Computed values

Formula	Symmetry	System	Theory	Result
SnPd5Mg6	Immm	-	r2SCAN	E above hull 32 meV/atom; cohesive energy 3.44 eV per atom; N(E_F) 0.32 per eV per atom; band-structure Sommerfeld coefficient γ_band 9.1 mJ/(mol K²); D_calc 6.60 g cm⁻³; formation energy per atom including spin-orbit coupling -0.603 eV per atom
Ru4KO8	I4/m	-	r2SCAN	E above hull 0.0 meV/atom; cohesive energy 5.01 eV per atom; N(E_F) 0.30 per eV per atom; band-structure Sommerfeld coefficient γ_band 9.4 mJ/(mol K²); D_calc 6.17 g cm⁻³
Co4AlNb	F-43m	1 + 1 superlattice	PBEsol+DMFT	electronic specific heat coefficient C_el/T 25.116 mJ/(mol K²)
TiPdNiSi	F-43m	-	PBEsol+DMFT	electronic specific heat coefficient C_el/T 6.228 mJ/(mol K²)
Mo5W3	Im-3m	-	PBEsol	minimum optical phonon frequency ω_min at the Γ point (imaginary modes negative) 127.4 cm-1; orientation-averaged linear thermal expansion coefficient α_L(300 K) 4.725 ppm/°C; Gruneisen gamma at room temperature 1.669; constant-pressure heat capacity at room temperature 190.48 J/(mol K); S at 298.15 K 239.28 J/(mol K)
VAs4	C2/c	-	PBEsol+DMFT	electronic specific heat coefficient C_el/T 9.520 mJ/(mol K²)
Ti3InSe6	R-3	-	r2SCAN+rVV10	E above hull 52 meV/atom; cohesive energy 4.53 eV per atom; N(E_F) 0.42 per eV per atom; band-structure Sommerfeld coefficient γ_band 9.8 mJ/(mol K²); D_calc 4.77 g cm⁻³
Th4Ge3N2	C2/m	-	r2SCAN	E above hull 41 meV/atom; cohesive energy 6.24 eV per atom; N(E_F) 0.12 per eV per atom; band-structure Sommerfeld coefficient γ_band 2.52 mJ/(mol K²); D_calc 8.99 g cm⁻³; formation energy per atom including spin-orbit coupling -1.248 eV per atom
Zn2SrBaF8	I-4	-	r2SCAN	vibrational entropy at 50 K 43 J/(mol K); vibrational entropy at 100 K 125 J/(mol K); vibrational entropy at 200 K 263 J/(mol K); vibrational entropy at 298 K 364 J/(mol K); vibrational entropy at 600 K 559 J/(mol K); vibrational entropy at 1000 K 709 J/(mol K)
Ni2Ge (dinickel germanide)	P-62m	-	r2SCAN	E above hull 6 meV/atom; cohesive energy 4.65 eV per atom; N(E_F) 0.32 per eV per atom; band-structure Sommerfeld coefficient γ_band 2.25 mJ/(mol K²); D_calc 9.00 g cm⁻³
CuNb2CS2	P3m1	-1.5% biaxial strain in the (11-20) plane	PBEsol+DMFT	electronic specific heat coefficient C_el/T 4.284 mJ/(mol K²)
Ni15Hf	P4/mmm	-	r2SCAN	E above hull 42 meV/atom; cohesive energy 4.84 eV per atom; N(E_F) 1.12 per eV per atom; band-structure Sommerfeld coefficient γ_band 42.2 mJ/(mol K²); D_calc 9.92 g cm⁻³; formation energy per atom including spin-orbit coupling -0.084 eV per atom
Ti5N7	P4/mmm	-	r2SCAN, harmonic, at constant volume	r²SCAN-calculated harmonic lattice heat capacity C_v at 298 K 220 J/(mol K)
AlBa3O5	I4/mcm	-	r2SCAN	E above hull 55 meV/atom; cohesive energy 5.50 eV per atom; N(E_F) 0.51 per eV per atom; band-structure Sommerfeld coefficient γ_band 10.80 mJ/(mol K²); D_calc 5.65 g cm⁻³
Al5Co2Hf4	P2/m	-	r2SCAN	E above hull 109 meV/atom; cohesive energy 5.21 eV per atom; N(E_F) 0.36 per eV per atom; band-structure Sommerfeld coefficient γ_band 9.5 mJ/(mol K²); D_calc 8.45 g cm⁻³; formation energy per atom including spin-orbit coupling -0.410 eV per atom
Fe2Al3Si	Fd-3m	-	r2SCAN	vibrational entropy at 50 K 3.6 J/(mol K); vibrational entropy at 100 K 24.0 J/(mol K); vibrational entropy at 200 K 82.8 J/(mol K); vibrational entropy at 298 K 130.8 J/(mol K); vibrational entropy at 600 K 228.0 J/(mol K); vibrational entropy at 1000 K 302.4 J/(mol K)
PtRhSr	Imma	-	r2SCAN	E above hull 0.0 meV/atom; cohesive energy 4.97 eV per atom; N(E_F) 0.50 per eV per atom; band-structure Sommerfeld coefficient γ_band 3.54 mJ/(mol K²); D_calc 11.04 g cm⁻³; formation energy per atom including spin-orbit coupling -0.645 eV per atom
δ-Al3FeSi2	Pbcn	-	r2SCAN	equilibrium volume at room temperature 14.40 Å^3/atom; density ρ at room temperature 3.71 g cm⁻³; static bulk modulus 126 GPa; bulk modulus (0 K) 122 GPa; bulk modulus (300 K) 120 GPa; heat capacity C_p at room temperature 132.0 J/(mol K)
mu-Co7Nb6	-	-	PBEsol+DMFT	electronic specific heat coefficient C_el/T 54.52 mJ/(mol K²)
C10H14B2Cl4MnN2O4	P-1	-	r2SCAN+rVV10	vibrational entropy at 50 K 56 J/(mol K); vibrational entropy at 100 K 163 J/(mol K); vibrational entropy at 200 K 340 J/(mol K); vibrational entropy at 298 K 481 J/(mol K); vibrational entropy at 600 K 832 J/(mol K); vibrational entropy at 1000 K 1180 J/(mol K)
Ni7HfAs2	I4/mmm	-	r2SCAN	E above hull 47 meV/atom; cohesive energy 4.78 eV per atom; N(E_F) 0.38 per eV per atom; band-structure Sommerfeld coefficient γ_band 8.8 mJ/(mol K²); D_calc 9.43 g cm⁻³; formation energy per atom including spin-orbit coupling -0.317 eV per atom
BaPt2BiSb	P21/m	-	r2SCAN+rVV10	E above hull 0.0 meV/atom; cohesive energy 4.77 eV per atom; N(E_F) 0.49 per eV per atom; band-structure Sommerfeld coefficient γ_band 5.75 mJ/(mol K²); D_calc 11.47 g cm⁻³; formation energy per atom including spin-orbit coupling -0.751 eV per atom
Ir3FeY2P4	P-4m2	-	r2SCAN	E above hull 83 meV/atom; cohesive energy 5.80 eV per atom; N(E_F) 0.47 per eV per atom; band-structure Sommerfeld coefficient γ_band 11.1 mJ/(mol K²); D_calc 9.71 g cm⁻³; formation energy per atom including spin-orbit coupling -1.014 eV per atom
Cs3GaTe4	Imm2	-	r2SCAN+rVV10	E above hull 97 meV/atom; cohesive energy 2.82 eV per atom; N(E_F) 0.40 per eV per atom; band-structure Sommerfeld coefficient γ_band 7.60 mJ/(mol K²); D_calc 4.29 g cm⁻³; formation energy per atom including spin-orbit coupling -0.902 eV per atom
Al2CrTa3C2	P3m1	-	PBEsol+DMFT	electronic specific heat coefficient C_el/T 9.072 mJ/(mol K²)
Al4AgCa	C2/m	-	r2SCAN	E above hull 101 meV/atom; cohesive energy 3.37 eV per atom; N(E_F) 0.37 per eV per atom; band-structure Sommerfeld coefficient γ_band 5.22 mJ/(mol K²); D_calc 3.53 g cm⁻³
pyrite-type MgSe2	Pa-3	-	PBEsol	minimum optical phonon frequency ω_min at the Γ point (imaginary modes negative) 70.68 cm-1; orientation-averaged linear thermal expansion coefficient α_L(300 K) 12.15 ppm/°C; Gruneisen gamma at room temperature 1.135; constant-pressure heat capacity at room temperature 71.01 J/(mol K); S at 298.15 K 102.09 J/(mol K)
NiAg	P4/mmm	-	PBEsol+DMFT	electronic specific heat coefficient C_el/T 21.52 mJ/(mol K²)
BiGa4	Imma	-	r2SCAN	E above hull 162 meV/atom; cohesive energy 2.58 eV per atom; N(E_F) 0.35 per eV per atom; band-structure Sommerfeld coefficient γ_band 4.15 mJ/(mol K²); D_calc 7.66 g cm⁻³; formation energy per atom including spin-orbit coupling 0.155 eV per atom
NbSn2TiTe8	P3m1	-	PBEsol+DMFT	electronic specific heat coefficient C_el/T 20.58 mJ/(mol K²)
GaNbTiC	P-6m2	-	r2SCAN	E above hull 0.0 meV/atom; cohesive energy 6.15 eV per atom; N(E_F) 0.31 per eV per atom; band-structure Sommerfeld coefficient γ_band 2.88 mJ/(mol K²); D_calc 6.62 g cm⁻³
Al2AsSb	P3m1	-	PET-OMAD-S (machine-learned potential)	minimum optical phonon frequency ω_min at the Γ point (imaginary modes negative) 55.97 cm-1; orientation-averaged linear thermal expansion coefficient α_L(300 K) 3.949 ppm/°C; α_⊥c(300 K) 7.094 ppm/°C; linear thermal expansion coefficient parallel to the c axis at room temperature -2.340 ppm/°C; Gruneisen gamma at room temperature 0.468; constant-pressure heat capacity at room temperature 90.32 J/(mol K)